Ag$_{3}$Ba$_{2}$GaIn$_{4}$ [P$\bar{4}$m2, no. 115] by r²SCAN => volume-normalised absorption cross-section of a small spherical particle in water over 400–700 nm 23 μm²/μm³, volume-normalised absorption cross-section of a small spherical particle in water over 700–1350 nm 5.3 μm²/μm³
AgF$_{6}$IrMg [P$\bar{3}$1c, no. 163] by r²SCAN => principal component of the electric field gradient at the silver site -2.88 ×10²¹ V/m², electric field gradient asymmetry η at the silver nucleus 0.00, principal component of the electric field gradient at the magnesium site 0.74 ×10²¹ V/m², electric field gradient asymmetry η at the magnesium nucleus 0.00, Mg quadrupolar coupling magnitude 3.58 MHz, maximum magnesium nuclear quadrupole resonance (NQR) frequency 1.07 MHz
MgAl2Se4 [R-3m], bands: hse06, direction: fastest, kelvin: 300, field: 100, length: 50 by ensemble Monte Carlo (on r2SCAN's valleys corrected by HSE06) => electron drift mobility in the field direction from Monte Carlo simulation 560 cm²/Vs
a-Ga$_{0.8}$Al$_{0.2}$O$_{1.5}$ in contact with MoTe$_{2}$ monolayer by r2SCAN with hybrid band edges (remark: a learned potential made the glass; this method failed its lab check) => electron tunneling barrier -0.20 eV, hole tunneling barrier 3.839 eV
AuCu$_{9}$Pt$_{2}$ [P4/mmm, no. 123], neutral Cu vacancy (VCu) (site 2 of 4), 48-atom cell, from the pure elements by HSE06 (remark: doubtful: it includes the strain energy of another functional's geometry) => formation enthalpy 1.46 eV
Au$_{3}$Sb [Pmmn, no. 59] by r²SCAN => volume-normalised absorption cross-section of a small spherical particle in water over 400–700 nm 14 μm²/μm³, volume-normalised absorption cross-section of a small spherical particle in water over 700–1350 nm 2.5 μm²/μm³
Al$_{4}$NbPt$_{2}$W$_{2}$ [C222, no. 21], at 8 GPa by PET-OMAD-S (machine-learned potential) => V/N 14.7 A^3/atom
C$_{3}$Ti$_{2}$WZr$_{3}$ [P3m1, no. 156] by SOGGA => formation energy from the elements -0.51 eV atom⁻¹
Y6C2TeSe3 [C2/m] by r²SCAN => ρλ figure of merit along the worst transport axis 44.5 ×10⁻¹⁶ Ω m²
HfSe$_{3}$ [P2$_{1}$/m, no. 11], Br replacing Se (BrSe), site 2e at 0.74 0.25 0.45 by HSE06 (remark: further charges may be stable) => donor level (+1/0) above E$_{v}$ 0.90 eV, donor level (+1/0) below E$_{c}$ 0.04 eV
L12 AuCu3 [Pm-3m], +3.6% shear strain between [001] and [110] by r²SCAN => calculated band gap 0.00 eV; vs experiment: unstrained AuCu3 (Pm-3m): band gap 0 eV (a metal, no gap)
Na$_{3}$Se$_{6}$TaTl$_{2}$ [C2/m, no. 12] by r2SCAN+rVV10 => nearest-neighbour Ta–Se distance 2.59 angstrom, nearest-neighbour Na–Se distance 2.90 angstrom, nearest-neighbour Tl–Se distance 2.93 angstrom
LaOPZn [R$\bar{3}$m, no. 166] by PET-OMat-S (machine-learned potential) (remark: without LO-TO splitting) => highest phonon wavenumber at q = 0 (without LO–TO splitting) 399 cm⁻¹
Ag$_{5}$F$_{8}$Sc [C2, no. 5] by HSE06 with independent particles => V$_{d}$ (HSE06 bands) 33.1, ion-clamped IPA dielectric constant computed on HSE06 bands 2.80, HSE06 absorption coefficient at 193 nm 14.63 per μm
CaO$_{5}$Ti$_{2}$ [Cmcm, no. 63] by r²SCAN => B/G ratio 2.79, longitudinal sound velocity v$_{L}$ 7.85 km/s, shear wave velocity 3.87 km/s, mean sound velocity v$_{m}$ 4.34 km/s, Debye temperature T$_{D}$ 556 K, minimum lattice contribution to the thermal conductivity 1.6 W/(m·K)
Mg$_{5}$Ni$_{2}$Sr [Immm, no. 71] by r²SCAN => calculated band gap 0.00 eV
6H-ZnS [P63mc], Zn on S's site, site 2b at 1/3 2/3 0.96 by HSE06 (remark: further charges may be stable) => double donor level (+2/+1) above E$_{v}$ 1.86 eV, double donor level (+2/+1) below E$_{c}$ 1.53 eV, donor level (+1/0) above E$_{v}$ 2.06 eV, donor level (+1/0) below E$_{c}$ 1.33 eV, acceptor level (0/-1) above E$_{v}$ 2.92 eV, acceptor level (0/-1) below E$_{c}$ 0.47 eV
Sc2Mn3Ir [P63/mmc] by r2SCAN with spin–orbit coupling => Sc orbital magnetic moment (spin quantization axis along [210]) 0.001 Bohr magnetons, Mn orbital magnetic moment (spin quantization axis along [210]) 0.027 Bohr magnetons
Br$_{4}$Li$_{2}$Mg [Cmmm, no. 65], +2.25% shear strain between [100] and [001] by rVV10 => strain energy 0.398 meV atom⁻¹, shear component of the stress tensor 0.241 GPa
CuLi$_{2}$S$_{4}$Ta [Pmn2$_{1}$, no. 31] by r2SCAN shifted to the HSE06 gap => RI at 589 nm (along a) 2.81, refractive index n$_{b}$ at 589 nm 2.46, index of refraction for c-polarized light (589 nm) 2.76
perovskite NaSbO3 [Pnma] by HSE06 => calculated minimum vertical gap between the valence and conduction bands 3.12 eV, calculated E$_{gap}$ with SO coupling 3.13 eV; vs experiment: NaSbO3 (ilmenite, R-3): band gap 3.6 eV
GeS$_{5}$Y$_{7}$ [Cmcm, no. 63] by r²SCAN => formation energy from the elements -1.93 eV atom⁻¹
Mn4As6S3 [R3m] by r²SCAN => maximum integrated spin magnetization within an atomic sphere 3.04 Bohr magnetons
AuGa$_{3}$La$_{2}$Pd$_{4}$ [P$\bar{4}$m2, no. 115] by r²SCAN => volume-normalised absorption cross-section of a small spherical particle in water over 400–700 nm 24 μm²/μm³, volume-normalised absorption cross-section of a small spherical particle in water over 700–1350 nm 5.4 μm²/μm³
AsCo$_{2}$Ni$_{2}$Pd [Cmcm, no. 63], double counting: fixed, bands: r2scan, kelvin: 600 by r2SCAN+DMFT at 600 K with a fixed double counting => minimum of the magnetic-ion character at the VBM and at the CBM (DMFT, 0 if gapless or if the gap is set by a wide band) 0.00 %
Ba2LaSbO6 [R-3] by Boltzmann equation in r2SCAN => proportion of κ$_{L}$ due to wave-like phonon tunnelling at 300 K (Boltzmann equation, r2SCAN) 29.95 %, κ$_{L}$,max/κ$_{L}$,min at 300 K (r2SCAN, BTE) 1.05, minimum principal component of κ$_{ph}$(300 K) from the BTE at the r²SCAN level 1.13 W/(m·K), mean fractional phonon linewidth ⟨Γ/ω⟩ at T = 300 K from r²SCAN 5.1 %, orientation-averaged phonon thermal conductivity at 300 K from r²SCAN Boltzmann transport calculations 1.15 W/(m·K)
Rh$_{5}$Sn [C2/m, no. 12] by r²SCAN => Drude plasma frequency 4.10 eV, rms Fermi velocity ⟨v_F²⟩^(1/2) 2.74 ×10⁵ m/s, ρ·λ 8.94 ×10⁻¹⁶ Ω m², plasma frequency along the direction where it is lowest 3.35 eV, plasma frequency along the direction where it is highest 4.61 eV, ρλ product along the best axis 7.82 ×10⁻¹⁶ Ω m²
BaO$_{3}$Sn$_{2}$ [Cmcm, no. 63], at 300 K by r²SCAN => median group velocity of heat-carrying phonons along the direction of lowest thermal conductivity 1.4 km/s, median lifetime of heat-carrying phonons along the direction of lowest thermal conductivity 5.9 ps
Bi$_{2}$Co$_{2}$Y$_{7}$ [Imm2, no. 44] by r²SCAN => occupation n_6p per Bi atom 3.8, occupied Bi 6p band centre relative to E$_{F}$ -2.70 eV
InPd [Pm$\bar{3}$m, no. 221], Sn replacing Pd (SnPd), 1 in 16 by MS-B86bl (remark: doubtful: it includes the strain energy of another functional's geometry) => substitution energy E$_{sub}$ 2.35 eV
Ca$_{2}$O$_{2}$Se$_{2}$Sn [C2/m, no. 12] by r2SCAN shifted to the HSE06 gap => calculated absorption onset relative to the band gap 0.76 eV, lowest photon energy with direct absorption coefficient α$_{dir}$ ≥ 10 μm⁻¹ 3.54 eV, direct optical absorption coefficient α at λ = 589 nm 0.00 per μm, ideal solar cell efficiency η (thickness L = 0.5 μm, direct absorption) 4.3 %
Se$_{4}$Ta$_{3}$ [C2/m, no. 12] by r²SCAN => magnetic moment 0.00 Bohr magnetons per atom